Simulation summary

r²SCAN predicts that Zr6Zn23 [Fm-3m] has a wavelength (dip in reflectance) of 410 nm and a reflectance (dip in reflectance) of 48 %.
r²SCAN gives CrRuIr2 [P4/mmm] a wavelength (dip in reflectance) of 670 nm and a reflectance (dip in reflectance) of 61 %.
r²SCAN predicts that trigonal Cu2Ni2Ca3As4 [#164] has a wavelength (dip in reflectance) of 570 nm and a reflectance (dip in reflectance) of 28 %.
r²SCAN gives tetragonal Zn6PdNi [#123] a wavelength (dip in reflectance) of 630 nm and a reflectance (dip in reflectance) of 49 %.
r²SCAN gives Al3C [R-3m] a wavelength (dip in reflectance) of 420 nm and a reflectance (dip in reflectance) of 58 %.
r²SCAN predicts that TaMoIr2 [P4/mmm] has a wavelength (dip in reflectance) of 700 nm and a reflectance (dip in reflectance) of 51 %.
r²SCAN gives cubic InPdRhZr [#216] a wavelength (dip in reflectance) of 740 nm and a reflectance (dip in reflectance) of 34 %.
r²SCAN gives tetragonal PdLaAsO [#129] a wavelength (dip in reflectance) of 700 nm and a reflectance (dip in reflectance) of 12 %.
r²SCAN predicts that ScAg2Zn2 [Cm] has a wavelength (dip in reflectance) of 450 nm and a reflectance (dip in reflectance) of 42 %.
r²SCAN predicts that Sc4PtAu3 [Pmmm] has a wavelength (dip in reflectance) of 470 nm and a reflectance (dip in reflectance) of 22 %.
r²SCAN gives cubic Cu4PtNb [#216] a wavelength (dip in reflectance) of 460 nm and a reflectance (dip in reflectance) of 50 %.
r2SCAN+rVV10 gives Rb5CeO4 [Cmmm] a wavelength (dip in reflectance) of 700 nm and a reflectance (dip in reflectance) of 2 %.
r²SCAN predicts that cubic Ir2Sr [#227] has a wavelength (dip in reflectance) of 660 nm and a reflectance (dip in reflectance) of 69 %.
r²SCAN predicts that orthorhombic ordered Hf0.5Ti0.5Ta7 [#65] has a wavelength (dip in reflectance) of 530 nm and a reflectance (dip in reflectance) of 35 %.
r²SCAN gives trigonal Au2NbTi3C2 [#156] a wavelength (dip in reflectance) of 570 nm and a reflectance (dip in reflectance) of 46 %.
r²SCAN predicts that hexagonal Zn3Ag [#187] has a wavelength (dip in reflectance) of 490 nm and a reflectance (dip in reflectance) of 71 %.
r2SCAN+U predicts that cubic CoCu2O4 [#227] has a wavelength (dip in reflectance) of 410 nm and a reflectance (dip in reflectance) of 39 %.
r2SCAN+U predicts that trigonal FeBiSbO6 [#149] has a wavelength (dip in reflectance) of 700 nm and a reflectance (dip in reflectance) of 11 %.
r2SCAN+rVV10 predicts that rhombohedral Cd4KAs3 [#166] has a wavelength (dip in reflectance) of 540 nm and a reflectance (dip in reflectance) of 32 %.